Calculated properties

Ta4TiAl3 [Fmmm] by optPBE-vdW -> unit cell volume 550.1 Å³, number of formula units Z 4, volume per atom 17.19 Å³
ScV2Ga4 [I4/mmm] by PBE -> volume of the unit cell (Z = 2) 219.5 Å³
orthorhombic IrBaO2 [Cmcm, No. 63] by r2SCAN -> volume of the conventional unit cell (16 atoms) 275.9 Å³
orthorhombic GaAuPAs [Pmm2, No. 25] by PBEsol -> cell volume (Z = 1) 86.14 Å³
tetragonal SnGe2SiS8 [P-4, No. 81] by MACE-MPA-0 (machine-learned potential) -> unit cell volume (12 atoms) 309.0 Å³
monoclinic Pb3Sn4GeSe2Te6 [Pm, No. 6] by PET-MAD-S 1.6 (machine-learned potential) -> volume of the conventional unit cell (16 atoms) 516.5 Å³
orthorhombic Pd5Co [Cmmm, No. 65] by EAM (force field) -> unit cell volume (Z = 2) 170.5 Å³
cubic copper [Fm-3m, No. 225] by PBE -> unit cell volume 48.26 Å³, number of atoms in the cell 4